DFT (r2SCAN) predicts that orthorhombic Ca2Ni2Sn [Immm] has a states at the Fermi level per eV per atom of its element (Ca 3d) of 0.28, a states at the Fermi level per eV per atom of its element (Ni 3d) of 0.71, a states at the Fermi level per eV per atom of its element (Sn 5s) of 0.026 and a states at the Fermi level per eV per atom of its element (Sn 5p) of 0.85.
DFT (r2SCAN) gives monoclinic CaNiAl3 [P2_1/m] a states at the Fermi level per eV per atom of its element (Ca 3d) of 0.44, a states at the Fermi level per eV per atom of its element (Ni 3d) of 0.38 and a states at the Fermi level per eV per atom of its element (Al 3p) of 0.33.
DFT (r2SCAN) gives orthorhombic CaYCu2 [Amm2] a states at the Fermi level per eV per atom of its element (Ca 3d) of 0.42, a states at the Fermi level per eV per atom of its element (Y 4d) of 1.10 and a states at the Fermi level per eV per atom of its element (Cu 3d) of 0.063.
DFT (r2SCAN) gives monoclinic Sr2AgAu6Ge [C2/m] a states at the Fermi level per eV per atom of its element (Sr 4d) of 0.38, a states at the Fermi level per eV per atom of its element (Ag 4d) of 0.047, a states at the Fermi level per eV per atom of its element (Au 5d) of 0.073, a states at the Fermi level per eV per atom of its element (Ge 4s) of 0.075 and a states at the Fermi level per eV per atom of its element (Ge 4p) of 0.50.
DFT (r2SCAN) predicts that monoclinic Mg2PdSn2 [C2/m] has a states at the Fermi level per eV per atom of its element (Pd 4d) of 0.17, a states at the Fermi level per eV per atom of its element (Sn 5s) of 0.045 and a states at the Fermi level per eV per atom of its element (Sn 5p) of 0.52.
DFT (r2SCAN) gives hexagonal Ti6PdSn2 [P-62m] a states at the Fermi level per eV per atom of its element (Ti 3d) of 0.83, a states at the Fermi level per eV per atom of its element (Pd 4d) of 0.14, a states at the Fermi level per eV per atom of its element (Sn 5s) of 0.007 and a states at the Fermi level per eV per atom of its element (Sn 5p) of 0.14.
DFT (r2SCAN) gives tetragonal CaAu2Zn2 [P4/nmm] a states at the Fermi level per eV per atom of its element (Ca 3d) of 0.45, a states at the Fermi level per eV per atom of its element (Au 5d) of 0.058 and a states at the Fermi level per eV per atom of its element (Zn 3d) of 0.005.
DFT (r2SCAN) predicts that tetragonal NbPtAuZn [P4mm] has a states at the Fermi level per eV per atom of its element (Nb 4d) of 1.14, a states at the Fermi level per eV per atom of its element (Pt 5d) of 0.23, a states at the Fermi level per eV per atom of its element (Au 5d) of 0.13 and a states at the Fermi level per eV per atom of its element (Zn 3d) of 0.006.
DFT (r2SCAN) gives orthorhombic MnNiZn [Imm2] a states at the Fermi level per eV per atom of its element (Mn 3d) of 0.20, a states at the Fermi level per eV per atom of its element (Ni 3d) of 0.38 and a states at the Fermi level per eV per atom of its element (Zn 3d) of 0.006.
DFT (r2SCAN) gives monoclinic Hf3CuBi [C2/m] a states at the Fermi level per eV per atom of its element (Hf 5d) of 1.01, a states at the Fermi level per eV per atom of its element (Cu 3d) of 0.18, a states at the Fermi level per eV per atom of its element (Bi 6s) of 0.011 and a states at the Fermi level per eV per atom of its element (Bi 6p) of 0.14.
DFT (r2SCAN) gives rhombohedral Sr2Zn12Al5 [R-3m] a states at the Fermi level per eV per atom of its element (Sr 4d) of 0.31, a states at the Fermi level per eV per atom of its element (Zn 3d) of 0.008 and a states at the Fermi level per eV per atom of its element (Al 3p) of 0.19.
DFT (r2SCAN) predicts that Ca2Cu4GeSb3 [P-4m2] has a states at the Fermi level per eV per atom of its element (Ca 3d) of 0.19, a states at the Fermi level per eV per atom of its element (Cu 3d) of 0.14, a states at the Fermi level per eV per atom of its element (Ge 4s) of 0.080, a states at the Fermi level per eV per atom of its element (Ge 4p) of 0.35, a states at the Fermi level per eV per atom of its element (Sb 5s) of 0.017 and a states at the Fermi level per eV per atom of its element (Sb 5p) of 0.43.
DFT (r2SCAN) predicts that monoclinic Ag8Au2Zn [C2/m] has a states at the Fermi level per eV per atom of its element (Ag 4d) of 0.039, a states at the Fermi level per eV per atom of its element (Au 5d) of 0.064 and a states at the Fermi level per eV per atom of its element (Zn 3d) of 0.004.
DFT (r2SCAN) predicts that rhombohedral CeU4CN4 [R-3m] has a states at the Fermi level per eV per atom of its element (Ce 5d) of 0.36, a states at the Fermi level per eV per atom of its element (Ce 4f) of 1.47, a states at the Fermi level per eV per atom of its element (U 6d) of 0.23, a states at the Fermi level per eV per atom of its element (U 5f) of 1.53, a states at the Fermi level per eV per atom of its element (C 2p) of 0.038 and a states at the Fermi level per eV per atom of its element (N 2p) of 0.022.
DFT (r2SCAN) predicts that CaFeCuC [P4/nmm] has a states at the Fermi level per eV per atom of its element (Ca 3d) of 0.25, a states at the Fermi level per eV per atom of its element (Fe 3d) of 1.18, a states at the Fermi level per eV per atom of its element (Cu 3d) of 0.036 and a states at the Fermi level per eV per atom of its element (C 2p) of 0.23.
DFT (r2SCAN) predicts that rhombohedral Sc2RhZn3 [R-3m] has a states at the Fermi level per eV per atom of its element (Sc 3d) of 0.99, a states at the Fermi level per eV per atom of its element (Rh 4d) of 0.70 and a states at the Fermi level per eV per atom of its element (Zn 3d) of 0.022.